Simulation summary

[DFT (LDA)] Cu4MnSe4 [I-42m, #121]: magnetic moment = 2.97 μB/formula unit
[vdW-DF] SrPdMnGe2 [I-4m2, #119] (remark: other calculations of this phase find no net moment): magnetic moment = 3.13 μB/formula unit
[PBEsol+SOC] CoMn3 [P4/nmm, #129] (remark: doubtful: the run may have ended in a false, metastable or unconverged electronic or spin state): magnetic moment = 0.00 μB/formula unit
[DFT (r2SCAN)] ZrNbMn3Ga [P-3m1, #164]: magnetic moment = 0.00 μB/formula unit